Simulation summary

## niobium dioxide chloride (P4/n, tetragonal)
r2SCAN meta-GGA results
ρ: 3.24 g/cm^3
energy above the convex hull of competing phases: 20 meV per atom
cohesive energy E_c: 5.83 eV per atom

## Ca2BiCrO6 (Cmc21, orthorhombic)
r2SCAN+U results
avg. Bader charge (Ca): 1.62 e
avg. Bader charge (Bi): 1.91 e
avg. Bader charge (Cr): 2.06 e
avg. Bader charge (O): -1.20 e

## Y3Cu4Ge4 (Immm, orthorhombic)
r2SCAN meta-GGA results
a: 4.187 Å
lattice parameter b: 6.624 Å
unit-cell edge length c: 13.88 Å
ρ: 7.002 g/cm^3
mean distance to the closest neighbouring atom: 2.616 Å
min. Cu–1NN distance: 2.473 Å

## GaPSeS3 (P1, triclinic), fluorine incorporated on the selenium sublattice
HSE06 hybrid DFT results
(−1/+1) charge transition level above the VBM: 1.67 eV
(−1/+1) charge transition level below the CBM: 1.47 eV

## Cr2VI6 (C2/m)
r2SCAN+U+rVV10 results
hole effective mass m_h* at 20° from the (100) normal: 0.57 m_0
b-axis hole effective mass: 2.1 m_0
effective mass of holes at 20° to the c-axis: 4.0 m_0

## BaSr2Si3O9 (P-1)
r2SCAN meta-GGA results
mean Bader atomic volume of barium: 25.4 Å³
mean Bader atomic volume of strontium: 16.7 Å³
mean Bader atomic volume of silicon: 2.8 Å³
mean Bader atomic volume of oxygen: 16.7 Å³

## Li4V3(CO3)6 (P-1, triclinic)
r2SCAN+U results
avg. Bader charge (Li): 0.91 e
avg. Bader charge (V): 1.91 e
avg. Bader charge (C): 2.38 e
avg. Bader charge (O): -1.31 e

## Y2MgPt4Al3 (P-4m2, tetragonal)
r2SCAN meta-GGA results
shear modulus μ: 36.1 GPa
modulus of elasticity: 99.1 GPa
Poisson's ratio ν: 0.37
ρ: 9.53 g/cm^3
bulk modulus −V(∂P/∂V): 131 GPa
A_U: 0.92